Simulation summary

Formula, Space group, Theory, Remark, Result
trigonal Sr3HfRu2O9, P-3m1, r2SCAN meta-GGA, -, unit-cell volume 190.4 Å³; number of formula units Z 1
NaCl-type SnSb, -, TM, -, cell volume 221.7 Å³; number of atoms in the cell 8
orthorhombic Mo3Se2S4, Amm2, r2SCAN+rVV10, -, conventional cell volume (18 atoms) 375.5 Å³; volume per atom 20.86 Å³
orthorhombic CaCoAgGe2, F222, DFT (PBEsol), -, volume of the unit cell (Z = 4) 356.4 Å³
trigonal WReS4, P-3m1, optB86b-vdW, -, cell volume (Z = 2) 213.4 Å³
monoclinic Sc8IrZn2, C2/m, r2SCAN meta-GGA, -, unit cell volume (Z = 2) 460.9 Å³
C8H5BrN2S, P-1, r2SCAN+rVV10, -, unit cell volume 395.1 Å³; number of atoms in the cell 34
hexagonal Ta4Ni3, P6/mmm, HSE06 hybrid DFT, -, cell volume V 102.1 Å³; number of formula units Z 1; volume per atom 14.58 Å³
TbThAl6, P-6m2, r2SCAN meta-GGA, -, unit cell volume 164.0 Å³; number of formula units Z 1
monoclinic BiVO4, -, DFT (PBE), -, cell volume V 304.1 Å³; number of atoms in the cell 24; volume per atom 12.67 Å³
LaPd2Al2, P4/nmm, DFT (PBEsol), -, unit cell volume (10 atoms) 193.1 Å³
CrF6, R-3, r2SCAN+rVV10, -, cell volume (hexagonal axes) 252.6 Å³; number of formula units Z 3
tetragonal Ca3Sc2Os, P4/mmm, r2SCAN+SOC, -, unit-cell volume 171.7 Å³; number of formula units Z 1
orthorhombic Pd6ZnIn5, Immm, r2SCAN meta-GGA, -, cell volume V 405.4 Å³; number of formula units Z 2
Na2Pt3Se4, Fmmm, vdW-DF3-opt2, doubtful: it relaxed to a cell whose proportions differ from the given one's by over 8%, conventional cell volume 806.9 Å³; number of atoms in the cell 36
SrPtTeO6, P312, SevenNet-l3i5 (machine-learned potential), -, volume of the unit cell (9 atoms) 132.6 Å³
orthorhombic CoFe7B4, Cmm2, DFT (PBEsol), -, conventional cell volume (Z = 2) 205.8 Å³
rhombohedral PtRu, R-3m, SevenNet-l3i5 (machine-learned potential), -, cell volume (hexagonal axes) 88.84 Å³; number of formula units Z 3
monoclinic ZrW2S5Se, Cm, rev-vdW-DF2, -, unit-cell volume 362.1 Å³; number of formula units Z 2
Cr2RhCu, P4/mmm, HSE12, -, unit cell volume (Z = 1) 56.70 Å³; volume per atom 14.17 Å³
CdAlBiTe, R3m, r2SCAN+rVV10, -, volume of the conventional unit cell (hexagonal axes) 396.6 Å³; number of formula units Z 3
hexagonal GeS, P6_3/mmc, rev-vdW-DF2, -, unit cell volume (Z = 2) 81.33 Å³; volume per atom 20.33 Å³
hexagonal GeO2, -, DFT-LDA, -, unit-cell volume (Z = 3) 115.0 Å³; volume per atom 12.78 Å³
beta-SnSe, -, rev-vdW-DF2, -, cell volume 214.2 Å³; number of formula units Z 4
orthorhombic Y7In3N2, Cmmm, r2SCAN meta-GGA, -, cell volume 557.0 Å³; number of atoms in the cell 24; volume per atom 23.21 Å³
Ca4Ni4MoO3(PO4)(P2O7)3, P1, r2SCAN+U, -, unit cell volume 522.7 Å³; number of formula units Z 1
rock salt MgS, -, DFT-LDA, -, conventional cell volume (Z = 4) 138.0 Å³; volume per atom 17.25 Å³
MgCrO4, C2/m, r2SCAN meta-GGA, -, cell volume V (48 atoms) 592.3 Å³
tetragonal Ag3CuIn4Te8, P-4, DFT (PBEsol), -, unit cell volume 513.9 Å³; number of atoms in the cell 16
monoclinic La3NPBi, P2_1/m, PET-OMat-S (machine-learned potential), -, conventional cell volume (12 atoms) 376.3 Å³
tetragonal BaMg16Zn15Te32, I-42m, r2SCAN meta-GGA, -, cell volume (Z = 2) 4081 Å³
monoclinic FeSbS, P2_1/c, DFT (PBEsol), -, volume of the unit cell 191.8 Å³; number of atoms in the cell 12; volume per atom 15.98 Å³